Rb2Sr(SeO4)2 (R-3m, rhombohedral), hole carriers / HSE06+SOC (remark: The holes are so heavy that they may hop rather than move in bands, which the calculation assumes) / S at carrier concentration 1e+18 cm⁻³ and T = 900 K 912 μV K⁻¹ / S at carrier concentration 1e+19 cm⁻³ and T = 900 K 713 μV K⁻¹ / S at carrier concentration 1e+20 cm⁻³ and T = 900 K 515 μV K⁻¹ / S at carrier concentration 1e+21 cm⁻³ and T = 900 K 317 μV K⁻¹
Li2TlAs (Fm-3m), on the lattice of Li2TlSb / r²SCANh / calculated E_g 0.47 eV
C14H15BrO4S (P-1) / r²SCAN+rVV10 / average Bader volume of C 9.4 Å³ / average Bader volume of H 6.4 Å³ / average Bader volume of O 16.6 Å³ / average Bader volume of S 15.9 Å³ / average Bader volume of Br 37.3 Å³
CuCrSbO6 (P42nm, tetragonal) / r²SCAN+U (remark: may be too low, without LO-TO splitting) / phonon cutoff frequency 775 cm^-1
Li2SrSiTe4 (I-42m, tetragonal) / r²SCAN+rVV10 / formation energy from the elements -0.99 eV/atom
X1-neodymium monosilicate / DFT (r2SCAN) / shortest Si–O bond length 1.60 Å / shortest Nd–O bond length 2.35 Å
Rb2AgBrCl3 (Amm2, orthorhombic) / r²SCAN+rVV10 / energy separation to the next valence band of the same spin 0.74 eV
Li2IrSi3 (P63/mmc, hexagonal) / DFT (r2SCAN) / calculated E_g 0.00 eV [measured: Li2IrSi3 (phase not stated): band gap = 0 eV (a metal, no gap)]
CaPd4As2 (Cmmm, orthorhombic) / DFT (r2SCAN) / L* value 76 / CIELAB a* 3 / b* value 5 / CIE 1976 a,b chroma 5
U(HPO3)2 (P-3m1) / r²SCAN+rVV10 / total magnetic moment per atom 0.00 μB/atom
Co2AgNi2Al5 (Amm2, orthorhombic) / PET-OMat-S (machine-learned potential) (remark: without LO-TO splitting) / highest-frequency Γ mode without LO–TO splitting 378 cm^-1
Ba3Al(BO3)3 (R-3, rhombohedral), at 300 K / DFT (r2SCAN) / a-axis lattice thermal conductivity 2.8 W/m-K / lattice thermal conductivity κ_l in the b direction 2.8 W/m-K / κ_ph ∥ c 4.1 W/m-K
aluminum selenide (Al2Se3) (P3m1, trigonal) / r²SCAN+rVV10 shifted to the HSE06 gap / calculated optical absorption onset relative to E_g 0.88 eV / photon energy at which the direct absorption coefficient reaches 10 μm⁻¹ 3.85 eV / direct-transition absorption coefficient α(589 nm) 0.00 per μm / ideal PCE at 0.5 μm absorber thickness (direct transitions only) 4.1 %
Bi3Al5O12 (Ia-3d, cubic), fluorine at the oxygen position (F_O) / r²SCAN with HSE06 band edges (remark: further charges may be stable) / unpaired-spin count for q = +1 0.00 / unpaired-spin count for q = 0 1
K3NbSe4 (Pnma, orthorhombic), interstitial hydrogen (H_i), in the growth that favours it most / r²SCAN+rVV10 with HSE06 band edges / midgap formation energy 1.78 eV
Ba2PdGe2 (C2/m, monoclinic) / DFT (r2SCAN) / occupation n_5p per Ba atom 6.0 / centre of gravity of the occupied Ba 5p states with respect to the Fermi energy -13.71 eV / occupation n_4d per Pd atom 9.5 / centre of gravity of the occupied Pd 4d states with respect to the Fermi energy -2.83 eV / occupation n_4s per Ge atom 1.6 / centre of gravity of the occupied Ge 4s states with respect to the Fermi energy -8.07 eV